Calculated properties

crystal; space group; case; theory; remark; result; expt.
Hf4AuGeN2; P-6m2; -; MACE-MPA-0 (machine-learned potential); -; compression modulus 150 GPa; -
HfZrO4; P21, No. 4; Zr self-interstitial; DFT-HSE06; further charges may be stable; "(2+/3+) thermodynamic transition level above the valence band edge 3.84 eV; (2+/3+) thermodynamic transition level below the conduction band edge 1.90 eV; (+/2+) thermodynamic transition level above the valence band edge 3.84 eV; (+/2+) thermodynamic transition level below the conduction band edge 1.90 eV"; -
stannite Cu2CdGeSe4; I-42m, No. 121; -; HSE12; -; calculated smallest valence-to-conduction band gap at the same k-point 1.202 eV; band gap = 1.29 eV (α, stannite type)
Ba3Ag4Sn4; Immm; slab: large; DFT-r2SCAN; -; E_ads(H) from r2SCAN -0.28 eV; -
SrFeC; P4/nmm; -; r2SCAN+rVV10; -; "average QTAIM charge of Sr 1.02 e; average QTAIM charge of Fe 0.63 e; average QTAIM charge of C -1.46 e"; -
LiHg2GaTe4; I-42m, No. 121; -; PET-MAD-S 1.6 (machine-learned potential); -; "elastic stiffness constant C44 18.93 GPa; νH 0.324; longitudinal sound speed in the polycrystalline material 2.820 km s⁻¹; polycrystalline shear wave velocity 1.438 km s⁻¹; elastic Debye temperature θD 150.0 K"; -
BaGa2As2; P21/c, No. 14; N atom occupying an As lattice site, on the 4e position, fractional coordinates 0.29, 0.11, 0.97; r2SCAN+rVV10 with HSE06 band edges; further charges may be stable; "(2−/0) thermodynamic transition level above the valence band edge 1.41 eV; (2−/0) thermodynamic transition level below the conduction band edge 0.32 eV"; -
LaI3; -; 2D form; PBEsol+U; -; E_vac − E_CBM 3.8 eV; -